Simulation summary

Compound & Symmetry & Method & E above hull [meV per atom] & Cohesive energy [eV per atom] & Density of states at the Fermi level [per eV per atom] & Bare linear specific-heat coefficient γ_b [mJ/(mol K²)] & ρ [g/cm3] & Formation enthalpy with spin-orbit coupling [eV per atom] \\
\hline
orthorhombic ScPtSi2 & Cmcm & r2SCAN & 50 & 5.67 & 0.35 & 3.32 & 7.42 & -0.901 \\